DFT results

Ba4PdTaO8 (Cmmm) / DFT (r2SCAN) (remark: without LO-TO splitting) / highest Γ-point phonon frequency 774 cm⁻¹
Ag2CdSiTeS3 (Cm) / DFT (r2SCAN) / effective electron mass at 20° to the a direction 0.19 m_e / b-axis electron effective mass 0.20 m_e / electron mass 20° off the ab-plane normal 0.22 m_e
Sc5Re2C7 (Cmmm) / DFT (r2SCAN) / spectral position of the reflectivity minimum 530 nm / reflectance at the dip 42 %
SrSiP2 (I-42d), electrons / r2SCAN+SOC / Seebeck coefficient (1e+18 cm⁻³ doping, 600 K) -659 μV K⁻¹ / Seebeck coefficient (1e+19 cm⁻³ doping, 600 K) -464 μV K⁻¹ / Seebeck coefficient (1e+20 cm⁻³ doping, 600 K) -287 μV K⁻¹ / Seebeck coefficient (1e+21 cm⁻³ doping, 600 K) -133 μV K⁻¹
Cu3P4S3Br3 (Pnma), O_Br center, position 8d, fractional coordinates 0.2, 0.05, 0.84, host decomposition products as chemical reservoirs / r2SCAN with HSE06 band edges / ΔEf(q = +1) with the Fermi energy at the VBM 2.64 eV / ΔEf(q = 0) with the Fermi energy at the VBM 2.98 eV / ΔEf(q = -1) with the Fermi energy at the VBM 4.25 eV
CsKHgO2 (I4mm) / DFT (r2SCAN) / calculated energy gap 2.48 eV
U3Si2C2 (I4/mmm) / DFT (r2SCAN) / optical absorption per unit volume of a small spherical particle in water between 400 and 700 nm 14 μm²/μm³ / optical absorption per unit volume of a small spherical particle in water between 700 and 1350 nm 4.2 μm²/μm³
LaRh3BAs (Cmcm) / DFT (r2SCAN) / B quadrupolar coupling magnitude 0.524 MHz / highest pure quadrupole resonance frequency of boron 0.270 MHz / electric field gradient Vzz at As -11.1 ×10²¹ V/m² / As quadrupolar asymmetry parameter ηQ 0.51 / As quadrupolar coupling magnitude 83.7 MHz / highest pure quadrupole resonance frequency of arsenic 43.7 MHz
YCo4Ga (Cmmm) / DFT (r2SCAN) / V/N 14.5 Å³/atom
C5H4N2O2 (Pnma) / r2SCAN+rVV10 / ΔE_hull 244 meV/atom / cohesive energy per atom 5.15 eV per atom / D_calc 1.65 g/cm^3
Na7Al2Sb5 (P2_1/m) / r2SCAN+rVV10 / electron DOS mass mde 0.85 m_e / Nc at 300 K 2e+19 cm⁻³ / energy separation to the next conduction band 0.54 eV / hole effective mass 0.81 m_e / m*_DOS,h 1.4 m_e / NV (300 K) 4e+19 cm⁻³
potassium tetrafluoroferrate(III) (KFeF4) (Pnma) / r2SCAN+U / antiferromagnetic transition temperature 145 K / T_ord (mean field) 347 K / TCW -353 K / magnon bandwidth 36 meV / highest magnon speed 16 km/s; vs experiment: KFeF4 (phase not stated): Néel temperature 137 K (Mössbauer and neutron diffraction), Curie-Weiss temperature -250 K (approximate value)